Calculated properties

## In2Al7 [P-31m]
r2SCAN results
unit cell volume (Z = 1): 163.7 Å³

## In3AsTe3 [Cm, no. 8]
r²SCAN+rVV10 results
unit cell volume: 469.3 Å³
number of atoms in the cell: 14

## cubic rubidium hexafluorogermanate [Fm-3m, no. 225]
r2SCAN results
unit cell volume (36 atoms): 616.0 Å³
volume per atom: 17.11 Å³

## Al3In [I4/mmm, no. 139]
r2SCAN results
unit cell volume: 147.6 Å³
number of formula units Z: 2
volume per atom: 18.45 Å³

## CsCl-type YZn
PBE results
unit cell volume: 44.99 Å³
number of atoms in the cell: 2
volume per atom: 22.49 Å³

## MgZn6Te7 [R3m]
PBEsol results
unit cell volume (hexagonal axes): 1204 Å³
number of atoms in the cell: 42

## U2O3Cl4 [P2/m, no. 10]
r²SCAN+rVV10 results
unit cell volume: 436.0 Å³
number of atoms in the cell: 18

## CaSc2O4 (calcium scandate) [Pnma, no. 62]
r2SCAN results
unit cell volume: 328.7 Å³
number of formula units Z: 4

## Hf2Bi [C2/m, no. 12]
r²SCAN+rVV10 results
unit cell volume: 277.8 Å³
number of atoms in the cell: 12

## LiPbBO3 [P3, no. 143]
PBE results
unit cell volume (Z = 1): 96.60 Å³
volume per atom: 16.10 Å³

## KMoN2F4 [Cm, no. 8]
r²SCAN+U results
unit cell volume (Z = 4): 506.2 Å³
volume per atom: 15.82 Å³

## BaNi2B2O7 [Cmcm]
PBE+U results
unit cell volume (Z = 4): 602.9 Å³